{"compound": "Nb8Zn", "space_group": "I4/mmm", "method": "r2SCAN", "electrons per atom (filled shells, Nb 4d)": 4.3, "band centre from the Fermi level (filled shells, Nb 4d) [eV]": -1.78, "electrons per atom (filled shells, Zn 3d)": 9.9, "band centre from the Fermi level (filled shells, Zn 3d) [eV]": -7.19}
{"compound": "C35H33NO4S", "space_group": "P1, #1", "method": "r2SCAN+rVV10", "electrons per atom (filled shells, N 2p)": 3.5, "band centre from the valence band top (filled shells, N 2p) [eV]": -4.32, "electrons per atom (filled shells, S 3p)": 1.5, "band centre from the valence band top (filled shells, S 3p) [eV]": -7.16}
{"compound": "CaRuPtGe2", "space_group": "I-4m2, #119", "method": "r2SCAN", "electrons per atom (filled shells, Ge 4p)": 3.0, "band centre from the Fermi level (filled shells, Ge 4p) [eV]": -3.91}
{"compound": "BaHfGe2O7", "space_group": "C2", "method": "r2SCAN", "electrons per atom (filled shells, Ba 5p)": 5.9, "band centre from the valence band top (filled shells, Ba 5p) [eV]": -9.75, "electrons per atom (filled shells, Hf 5d)": 1.7, "band centre from the valence band top (filled shells, Hf 5d) [eV]": -2.93, "electrons per atom (filled shells, Ge 4s)": 0.5, "band centre from the valence band top (filled shells, Ge 4s) [eV]": -6.99}
{"compound": "YNb2O5N", "space_group": "P1, #1", "method": "r2SCAN", "electrons per atom (filled shells, N 2p)": 4.0, "band centre from the valence band top (filled shells, N 2p) [eV]": -1.39}
{"compound": "K2U2O7", "space_group": "P2_1/c, #14", "method": "r2SCAN", "electrons per atom (filled shells, O 2p)": 4.5, "band centre from the valence band top (filled shells, O 2p) [eV]": -2.42}
{"compound": "K2PbO3", "space_group": "Pnma, #62", "method": "r2SCAN", "electrons per atom (filled shells, K 3p)": 6.0, "band centre from the valence band top (filled shells, K 3p) [eV]": -11.83, "electrons per atom (filled shells, Pb 6s)": 1.0, "band centre from the valence band top (filled shells, Pb 6s) [eV]": -6.24, "electrons per atom (filled shells, Pb 6p)": 1.0, "band centre from the valence band top (filled shells, Pb 6p) [eV]": -2.37}
{"compound": "HPOF2", "space_group": "Pbca, #61", "method": "r2SCAN+rVV10", "electrons per atom (filled shells, F 2p)": 5.5, "band centre from the valence band top (filled shells, F 2p) [eV]": -4.53}
{"compound": "Nd3FeGaSe7", "space_group": "P6_3, #173", "method": "r2SCAN", "electrons per atom (filled shells, Se 4p)": 4.7, "band centre from the valence band top (filled shells, Se 4p) [eV]": -2.85}
{"compound": "CsAlBP2O8(OH)", "space_group": "P21/c", "method": "r2SCAN", "electrons per atom (filled shells, Cs 5p)": 6.0, "band centre from the valence band top (filled shells, Cs 5p) [eV]": -5.62, "electrons per atom (filled shells, Al 3p)": 0.8, "band centre from the valence band top (filled shells, Al 3p) [eV]": -5.26, "electrons per atom (filled shells, H 1s)": 0.3, "band centre from the valence band top (filled shells, H 1s) [eV]": -7.00}
{"compound": "TiNbCu2Sn4", "space_group": "P4mm, #99", "method": "r2SCAN", "electrons per atom (filled shells, Sn 5s)": 1.4, "band centre from the Fermi level (filled shells, Sn 5s) [eV]": -7.92, "electrons per atom (filled shells, Sn 5p)": 2.9, "band centre from the Fermi level (filled shells, Sn 5p) [eV]": -3.56}
{"compound": "MgIr2Ge", "space_group": "P4/mmm", "method": "r2SCAN", "electrons per atom (filled shells, Ir 5d)": 8.3, "band centre from the Fermi level (filled shells, Ir 5d) [eV]": -3.29, "electrons per atom (filled shells, Ge 4s)": 1.4, "band centre from the Fermi level (filled shells, Ge 4s) [eV]": -10.47, "electrons per atom (filled shells, Ge 4p)": 3.0, "band centre from the Fermi level (filled shells, Ge 4p) [eV]": -5.34}
{"compound": "ordered NaI0.25Cl0.75", "space_group": "P2/c, #13", "method": "r2SCAN+rVV10", "electrons per atom (filled shells, I 5p)": 5.7, "band centre from the valence band top (filled shells, I 5p) [eV]": -0.80, "electrons per atom (filled shells, Cl 3p)": 5.8, "band centre from the valence band top (filled shells, Cl 3p) [eV]": -2.03}
{"compound": "Rb6OSI2", "space_group": "Fm-3m, #225", "method": "r2SCAN+rVV10", "electrons per atom (filled shells, Rb 4p)": 6.0, "band centre from the valence band top (filled shells, Rb 4p) [eV]": -11.58, "electrons per atom (filled shells, O 2p)": 5.5, "band centre from the valence band top (filled shells, O 2p) [eV]": -0.35, "electrons per atom (filled shells, S 3p)": 5.5, "band centre from the valence band top (filled shells, S 3p) [eV]": -0.81}
{"compound": "HgInSeI", "space_group": "P3m1", "method": "r2SCAN+rVV10", "electrons per atom (filled shells, Hg 5d)": 9.9, "band centre from the valence band top (filled shells, Hg 5d) [eV]": -6.53, "electrons per atom (filled shells, In 5s)": 1.2, "band centre from the valence band top (filled shells, In 5s) [eV]": -5.41, "electrons per atom (filled shells, In 5p)": 1.7, "electrons per atom (filled shells, Se 4p)": 4.5}
{"compound": "ScTi5C6", "space_group": "C2/m, #12", "method": "r2SCAN", "electrons per atom (filled shells, Sc 3d)": 1.9, "electrons per atom (filled shells, Ti 3d)": 2.7, "electrons per atom (filled shells, C 2p)": 3.3, "band centre from the Fermi level (filled shells, C 2p) [eV]": -2.43}
{"compound": "Sr4Mg3F14", "space_group": "P-62m, #189", "method": "r2SCAN", "electrons per atom (filled shells, F 2p)": 5.8, "band centre from the valence band top (filled shells, F 2p) [eV]": -1.08}
{"compound": "ZnGa2TeO6", "space_group": "C2/c, #15", "method": "r2SCAN", "electrons per atom (filled shells, Te 5s)": 1.5, "band centre from the valence band top (filled shells, Te 5s) [eV]": -8.48, "electrons per atom (filled shells, Te 5p)": 1.8, "band centre from the valence band top (filled shells, Te 5p) [eV]": -4.85, "electrons per atom (filled shells, O 2p)": 5.0, "band centre from the valence band top (filled shells, O 2p) [eV]": -3.09}
{"compound": "Sc2Mn4Fe3C3", "space_group": "C2/c, #15", "method": "r2SCAN", "electrons per atom (filled shells, Sc 3d)": 1.9, "band centre from the Fermi level (filled shells, Sc 3d) [eV]": -2.37, "electrons per atom (filled shells, Mn 3d)": 5.8, "band centre from the Fermi level (filled shells, Mn 3d) [eV]": -2.48, "electrons per atom (filled shells, Fe 3d)": 6.7, "band centre from the Fermi level (filled shells, Fe 3d) [eV]": -2.56}
{"compound": "Ni2AuIn", "space_group": "I-4m2, #119", "method": "r2SCAN", "electrons per atom (filled shells, Ni 3d)": 9.0, "band centre from the Fermi level (filled shells, Ni 3d) [eV]": -1.30, "electrons per atom (filled shells, Au 5d)": 9.6, "band centre from the Fermi level (filled shells, Au 5d) [eV]": -5.35, "electrons per atom (filled shells, In 5s)": 1.3, "band centre from the Fermi level (filled shells, In 5s) [eV]": -6.81}
{"compound": "Pr3Ru2Ge2", "space_group": "Pbcm, #57", "method": "r2SCAN", "electrons per atom (filled shells, Pr 5d)": 2.1, "band centre from the Fermi level (filled shells, Pr 5d) [eV]": -2.09, "electrons per atom (filled shells, Ru 4d)": 7.5, "band centre from the Fermi level (filled shells, Ru 4d) [eV]": -1.88, "electrons per atom (filled shells, Ge 4s)": 1.3, "band centre from the Fermi level (filled shells, Ge 4s) [eV]": -8.63}
{"compound": "Ni4ZnGa", "space_group": "C2/m", "method": "r2SCAN", "electrons per atom (filled shells, Ni 3d)": 8.9, "band centre from the Fermi level (filled shells, Ni 3d) [eV]": -1.70, "electrons per atom (filled shells, Zn 3d)": 10, "band centre from the Fermi level (filled shells, Zn 3d) [eV]": -7.41, "electrons per atom (filled shells, Ga 4s)": 1.2, "band centre from the Fermi level (filled shells, Ga 4s) [eV]": -7.75}
{"compound": "LaPd2GaSi", "space_group": "P4/nmm", "method": "r2SCAN", "electrons per atom (filled shells, Ga 4s)": 1.1, "band centre from the Fermi level (filled shells, Ga 4s) [eV]": -6.33, "electrons per atom (filled shells, Ga 4p)": 2.1, "band centre from the Fermi level (filled shells, Ga 4p) [eV]": -2.73, "electrons per atom (filled shells, Si 3p)": 2.8, "band centre from the Fermi level (filled shells, Si 3p) [eV]": -3.17}
{"compound": "Ag6Au5In", "space_group": "Immm, #71", "method": "r2SCAN", "electrons per atom (filled shells, In 5p)": 2.5, "band centre from the Fermi level (filled shells, In 5p) [eV]": -3.73}
{"compound": "LaScSi", "space_group": "P4/nmm, #129", "method": "r2SCAN", "electrons per atom (filled shells, Si 3p)": 3.2, "band centre from the Fermi level (filled shells, Si 3p) [eV]": -2.18}
{"compound": "Ti3MoIn2", "space_group": "Cmmm, #65", "method": "r2SCAN", "electrons per atom (filled shells, Ti 3d)": 2.9, "band centre from the Fermi level (filled shells, Ti 3d) [eV]": -1.63, "electrons per atom (filled shells, Mo 4d)": 5.5, "band centre from the Fermi level (filled shells, Mo 4d) [eV]": -1.98, "electrons per atom (filled shells, In 5s)": 1.1, "band centre from the Fermi level (filled shells, In 5s) [eV]": -6.45}
{"compound": "Zr6CoP2", "space_group": "P-62m, #189", "method": "r2SCAN", "electrons per atom (filled shells, Zr 4d)": 3.1, "band centre from the Fermi level (filled shells, Zr 4d) [eV]": -1.82, "electrons per atom (filled shells, Co 3d)": 7.8, "band centre from the Fermi level (filled shells, Co 3d) [eV]": -2.04, "electrons per atom (filled shells, P 3p)": 3.8, "band centre from the Fermi level (filled shells, P 3p) [eV]": -3.84}
{"compound": "SrLaI2Br2", "space_group": "C2/c, #15", "method": "r2SCAN+rVV10", "electrons per atom (filled shells, Br 4p)": 5.5, "band centre from the Fermi level (filled shells, Br 4p) [eV]": -5.99}
{"compound": "ordered Cu3Sn0.5Ge0.5", "space_group": "P-6m2, #187", "method": "r2SCAN", "electrons per atom (filled shells, Cu 3d)": 9.8, "band centre from the Fermi level (filled shells, Cu 3d) [eV]": -3.36, "electrons per atom (filled shells, Sn 5s)": 1.5, "band centre from the Fermi level (filled shells, Sn 5s) [eV]": -8.30, "electrons per atom (filled shells, Sn 5p)": 3.4, "band centre from the Fermi level (filled shells, Sn 5p) [eV]": -4.12}
{"compound": "Ba2RhPtGa", "space_group": "P4/nmm, #129", "method": "r2SCAN", "electrons per atom (filled shells, Ga 4s)": 1.4, "band centre from the Fermi level (filled shells, Ga 4s) [eV]": -6.27, "electrons per atom (filled shells, Ga 4p)": 2.4, "band centre from the Fermi level (filled shells, Ga 4p) [eV]": -2.18}
{"compound": "Tl3IBrF", "space_group": "P2_1/m, #11", "method": "r2SCAN+rVV10", "electrons per atom (filled shells, Br 4p)": 5.3, "band centre from the valence band top (filled shells, Br 4p) [eV]": -1.78, "electrons per atom (filled shells, F 2p)": 5.6, "band centre from the valence band top (filled shells, F 2p) [eV]": -3.35}
{"compound": "VNi15Sn4", "space_group": "P4/mmm, #123", "method": "r2SCAN", "electrons per atom (filled shells, Sn 5p)": 3.0, "band centre from the Fermi level (filled shells, Sn 5p) [eV]": -4.71}